| compound | space group | system | functional | remark | result |
|---|---|---|---|---|---|
| Al3TiN4 | Pm-3m, No. 221 | dilute-limit Si incorporation | DFT-r2SCAN | it replaces Ti; with a chemical potential of -2.86 eV for the replaced atom | heat of solution from its element -0.47 eV |
| C40 niobium disilicide | P6222, No. 180 | dilute-limit Ir incorporation | DFT-r2SCAN | it replaces Nb; with a chemical potential of -1.61 eV for the replaced atom | heat of solution from its element -0.33 eV |
| LaNiSn | Pnma | dilute Ir solute | DFT-r2SCAN | it replaces Ni; with a chemical potential of -0.09 eV for the replaced atom | heat of solution from its element -0.57 eV |
| Sr2Cr3As2O2 | I4/mmm, No. 139 | dilute-limit P incorporation | DFT-r2SCAN | it replaces As; with a chemical potential of -1.06 eV for the replaced atom | heat of solution from its element -1.27 eV |
| Y2BiO2 | I4/mmm, No. 139 | dilute-limit Cu incorporation | DFT-r2SCAN | it replaces Bi; with a chemical potential of -0.93 eV for the replaced atom | heat of solution from its element 1.26 eV |
| MoGe2 | Pnma | dilute Sn solute | DFT-r2SCAN | it replaces Ge; with a chemical potential of -0.14 eV for the replaced atom | heat of solution from its element 0.47 eV |
| alpha-titanium silicon carbide | - | dilute-limit Au incorporation | DFT-r2SCAN | it replaces Si; with a chemical potential of -0.65 eV for the replaced atom | heat of solution from its element 0.08 eV |
| L10 MnPd | P4/mmm, No. 123 | dilute-limit Si incorporation | DFT-r2SCAN | it replaces Mn; with a chemical potential of -0.74 eV for the replaced atom | heat of solution from its element -0.06 eV |
| delta-Sb2Te | - | dilute-limit Ta incorporation | r2SCAN+rVV10 | it replaces Sb; with a chemical potential of 0.0 eV for the replaced atom | heat of solution from its element 0.47 eV |
| CoNi3Si8 | Pm-3m, No. 221 | dilute-limit Zr incorporation | DFT-r2SCAN | it replaces Si; with a chemical potential of -0.21 eV for the replaced atom | heat of solution from its element 0.46 eV |
| Nb3Se4 | P63/m, No. 176 | dilute-limit Si incorporation | DFT-r2SCAN | it replaces Se; with a chemical potential of -1.76 eV for the replaced atom | heat of solution from its element -0.04 eV |
| Hf5TaC6 | C2/m, No. 12 | dilute-limit Pd incorporation | DFT-r2SCAN | it replaces C; with a chemical potential of -1.38 eV for the replaced atom | heat of solution from its element 2.72 eV |
| Ti2AlC MAX phase | P63/mmc | dilute Se solute | DFT-r2SCAN | it replaces Al; with a chemical potential of -0.83 eV for the replaced atom | heat of solution from its element -1.77 eV |
| ditantalum nitride | P-31m, No. 162 | dilute-limit Al incorporation | DFT-r2SCAN | it replaces Ta; with a chemical potential of -0.39 eV for the replaced atom | heat of solution from its element 1.01 eV |
| base-centered orthorhombic (BCO) nitinol | - | dilute-limit Si incorporation | DFT-r2SCAN | it replaces Ni; with a chemical potential of -0.76 eV for the replaced atom | heat of solution from its element -1.08 eV |
| Ru4Al3B2 | P4/mmm, No. 123 | dilute-limit Si incorporation | DFT-r2SCAN | it replaces Al; with a chemical potential of -1.45 eV for the replaced atom | heat of solution from its element -1.44 eV |
| silver | - | dilute-limit Sc incorporation | DFT-r2SCAN | it replaces Ag | heat of solution from its element -0.51 eV; heat of solution at saturation 0.42 eV; change of volume 3.4 Å³ per solute atom; strongest binding with a neighbouring vacancy -0.05 eV |
| Mn6Ge2B | P-62m, No. 189 | dilute-limit Ag incorporation | DFT-r2SCAN | it replaces Mn; with a chemical potential of -0.09 eV for the replaced atom | heat of solution from its element 1.22 eV |
| B2 ScAl | - | dilute-limit Cu incorporation | DFT-r2SCAN | it replaces Al; with a chemical potential of -0.76 eV for the replaced atom | heat of solution from its element -0.36 eV |
| CaPd2P2 | I4/mmm, No. 139 | dilute-limit Al incorporation | DFT-r2SCAN | it replaces P; with a chemical potential of -0.46 eV for the replaced atom | heat of solution from its element -0.32 eV |
| orthorhombic SRO | - | dilute-limit Cu incorporation | DFT-r2SCAN | it replaces Ru; with a chemical potential of -1.27 eV for the replaced atom | heat of solution from its element -0.61 eV |
| Hf3Al3C5 | P63/mmc, No. 194 | dilute-limit Cu incorporation | DFT-r2SCAN | it replaces Al; with a chemical potential of -0.42 eV for the replaced atom | heat of solution from its element 1.13 eV |
| copper | - | dilute-limit Bi incorporation | DFT-r2SCAN | it replaces Cu | heat of solution from its element 2.02 eV; heat of solution at saturation 2.02 eV; change of volume 16.2 Å³ per solute atom; strongest binding with a neighbouring vacancy 0.62 eV |
| platinum | - | dilute-limit Ru incorporation | DFT-r2SCAN | it replaces Pt | heat of solution from its element -0.03 eV; heat of solution at saturation 0.05 eV; change of volume -0.8 Å³ per solute atom; solute moment 1.6 μB; strongest binding with a neighbouring vacancy -0.09 eV |
| AlTi7N8 | Fm-3m, No. 225 | dilute-limit Co incorporation | DFT-r2SCAN | it replaces Al; with a chemical potential of -2.23 eV for the replaced atom | heat of solution from its element -0.20 eV |
| L12 TiAl3 | Pm-3m | dilute La solute | DFT-r2SCAN | it replaces Ti; with a chemical potential of -1.63 eV for the replaced atom | heat of solution from its element -0.28 eV |
| MnP-type platinum silicide | - | dilute-limit Co incorporation | DFT-r2SCAN | it replaces Pt; with a chemical potential of -1.38 eV for the replaced atom | heat of solution from its element -0.99 eV |
| AlB2-type tantalum diboride | P6/mmm, No. 191 | dilute-limit Al incorporation | DFT-r2SCAN | it replaces Ta; with a chemical potential of -1.32 eV for the replaced atom | heat of solution from its element 0.73 eV |
| molybdenum mononitride | P63/mmc, No. 194 | dilute-limit Cr incorporation | DFT-r2SCAN | it replaces Mo; with a chemical potential of 0.0 eV for the replaced atom | heat of solution from its element -0.10 eV |
| ZrIn3 | I4/mmm, No. 139 | dilute-limit As incorporation | DFT-r2SCAN | it replaces In; with a chemical potential of -0.13 eV for the replaced atom | heat of solution from its element -0.64 eV |